## yavapaiite-type BaHfO₈P₂, N substituting for O, site 8j at 0.03 0.26 0.31
r2SCAN with HSE06 band edges results
zero-phonon line energy E_ZPL for capture of an electron by the defect with charge 0: 4.30 eV

## Ba₅N₆Si₂ in P2₁2₁2₁, orthorhombic, Si-on-N antisite defect, site 4a at 0.14 0.56 0.56
r2SCAN with HSE06 band edges results
remark: further charges may be stable
zero-phonon line energy E_ZPL for capture of a hole by the defect with charge -1: 1.49 eV
Franck-Condon shift d_FC for capture of a hole by a center of charge -1: 0.39 eV
mean phonon energy ħω for hole capture at q = -1: 46 meV
photoluminescence peak energy for radiative recombination of a valence-band hole with the defect in charge state -1: 1.10 eV
free-to-bound emission linewidth at 300 K (hole capture in charge state -1): 0.37 eV

## kyanite (Al₂O₅Si), native Al interstitial
r2SCAN with HSE06 band edges results
remark: further charges may be stable
zero-phonon line energy E_ZPL for capture of a hole by the defect with charge +2: 4.94 eV
Franck-Condon shift d_FC for capture of a hole by a center of charge +2: 2.14 eV
photoluminescence peak energy for radiative recombination of a valence-band hole with the defect in charge state +2: 2.80 eV
free-to-bound emission linewidth at 300 K (hole capture in charge state +2): 0.94 eV

## Bi₂O₂Se₃Sr₂ in C2/m, monoclinic, Se monovacancy, site 4i at 0.37 0 0.29
r2SCAN with HSE06 band edges results
remark: further charges may be stable
zero-phonon line energy E_ZPL for capture of an electron by the defect with charge +2: 0.86 eV
lattice relaxation energy for electron capture by the +2 charge state: 0.36 eV
average phonon energy for electron capture in charge state +2: 21 meV
lower-bound Huang-Rhys factor for capture of an electron by the defect with charge +2: 17.1
classical activation energy for non-radiative electron capture by a centre of charge +2: 0.17 eV
emission peak energy for radiative electron capture in charge state +2: 0.50 eV